With r²SCAN+U, we obtain for MnFeAsO₆ (space group No. 113) a maximum on-site magnetic moment of 3.96 μB, a μ_0M_s of 0.00 T and an energy advantage of parallel spin alignment over the best alternative arrangement of -44.8 meV per magnetic atom. Calculations on HgS (space group No. 194) with DFT (PBEsol) yield a formation energy of 0.0 eV atom⁻¹. Experimentally, HgS (P3121) has a formation enthalpy of -58.2 kJ/mol (298 K, red form). With DFT (r2SCAN), we obtain for CsCa(CO3)F (space group P-6m2) a magnetic moment of 0.0 Bohr magnetons per atom. With hybrid DFT (HSE06), we obtain for NaLaPdO₃ (space group No. 12) a magnetic moment of 0.0 Bohr magnetons per atom. Calculations on a V_N⁰ center (site 1 of 2) in Ti₄CN₃ (space group No. 65) (32-atom cell, from the pure elements) with RPBE (remark: doubtful: it includes the strain energy of another functional's geometry) yield a defect formation enthalpy ΔH_f of 2.3 eV. Calculations on Nd₃Au₃Bi₄ (space group No. 220) with DFT (PBE) yield a volumetric mass density of 11.20 g cm⁻³ and an energy above the convex hull of competing phases of -54 meV per atom. With DFT (r2SCAN), we obtain for Cd₂IBr (space group No. 156) an average volume per atom of 36 Å³/atom. Calculations on chalcopyrite-type LiPN₂ with DFT (r2SCAN) yield an electron effective mass m* of 0.44 m0. With DFT (PBEsol), we obtain for a V_Al⁰ center in In₂GaAlO₆ (space group No. 146) (40-atom cell) a total spin magnetic moment of the cell of 3 μB and a largest on-site spin moment of 0.330 μB. With DFT (r2SCAN), we obtain for RbKPdP₂ (space group No. 63) a magnetic moment of 0.0 Bohr magnetons per atom. With DFT (r2SCAN), we obtain for MgNiP (space group No. 62) (no spin) a volumetric mass density of 4.70 g cm⁻³, an E_coh of 3.90 eV atom⁻¹ and a N(E_F) of 0.425 per eV per atom. Calculations on K2Zn6O7 (space group P42/mnm) with DFT (r2SCAN) yield a formation energy of -1.6 eV atom⁻¹. Calculations on a free-standing 2D crystal of W₂Se₃S (space group No. 8) (1 layer) with PBE+D3(BJ) yield a cleaving energy of 0.6 J m⁻². With PBE+D3(BJ), we obtain for a sheet of BiSbTe3 (space group R3m) (3 layers) a cleaving energy of 0.5 J m⁻². Calculations on CsMn₃O₆ (space group No. 8) with r²SCAN+U yield a formation energy of -2.0 eV atom⁻¹. With r²SCAN+rVV10, we obtain for LiCuF₂ (space group No. 166) a volumetric mass density of 4.44 g cm⁻³, an energy above the convex hull of competing phases of 58 meV per atom and an E_coh of 4.12 eV atom⁻¹.